Simulation summary

Mg2Ti3O8 [P63mc, No. 186] by r²SCAN+rVV10 → conventional cell volume (Z = 2) 280.5 Å³, volume per atom 10.79 Å³
ZnSe [R3m, No. 160] by Stillinger-Weber (force field) → unit cell volume (hexagonal axes) 409.9 Å³, number of formula units Z 9
Ca3Pt9SiB2 [P-3m1] by r2SCAN → unit-cell volume (Z = 1) 252.0 Å³
Cd3Se2S [Cc] by r²SCAN+rVV10 → volume of the conventional unit cell 653.0 Å³, number of atoms in the cell 24
CaCu6Ge2 [P4/mmm, No. 123] by PBEsol → conventional cell volume 130.3 Å³, number of formula units Z 1
Sc3Pt2Au3 [P-62m, No. 189] by r2SCAN → unit cell volume 147.9 Å³, number of formula units Z 1
YRu2Si2 [I4/mmm, No. 139] by r2SCAN → cell volume 165.5 Å³, number of atoms in the cell 10
Ga6P5As [P-4m2, No. 115] by r2SCAN → volume of the unit cell (Z = 1) 247.7 Å³
CaNiAsN [P4/nmm, No. 129] by MACE-MPA-0 (machine-learned potential) → unit cell volume (Z = 2) 121.2 Å³
NbNiSi3 [Cmmm, No. 65] by r2SCAN → volume of the unit cell (20 atoms) 284.7 Å³
LaMgAlS4 [I222, No. 23] by r2SCAN → unit-cell volume (Z = 2) 320.3 Å³
W2MoO9 [Cmmm, No. 65] by PBE → conventional cell volume (Z = 2) 336.6 Å³
MgSn3Sb3As [Pm-3m, No. 221] by r2SCAN → unit-cell volume (8 atoms) 216.1 Å³
Fe4IrAl5 [Pmmm, No. 47] by r2SCAN → cell volume V (10 atoms) 126.3 Å³
MnSiAsSe [I4/m, No. 87] by r2SCAN → cell volume V (32 atoms) 830.7 Å³
Ti6NiAs2 [P-62m, No. 189] by SCAN+rVV10 → unit cell volume 138.3 Å³, number of formula units Z 1